Calculated properties

Within DFT (r2SCAN), tetragonal Hf3Ni4Bi2Sb2 (I-42m) is found to have an electron occupation of the 5d subshell per hafnium atom of 3.1, an occupied Hf 5d band center relative to the valence band maximum of -2.56 eV, an electron occupation of the 3d subshell per nickel atom of 8.9, an occupied Ni 3d band center relative to the valence band maximum of -2.13 eV, an electron occupation of the 6s subshell per bismuth atom of 1.6 and an occupied Bi 6s band center relative to the valence band maximum of -11.36 eV.
C16H14K2N6O5 (C2) was studied in r2SCAN+rVV10, where its electron occupation of the 3p subshell per potassium atom equals 6.0, its occupied K 3p band center relative to the valence band maximum equals -11.20 eV, its electron occupation of the 2p subshell per carbon atom equals 2.7, its occupied C 2p band center relative to the valence band maximum equals -4.97 eV, its electron occupation of the 2p subshell per oxygen atom equals 4.8 and its occupied O 2p band center relative to the valence band maximum equals -2.72 eV.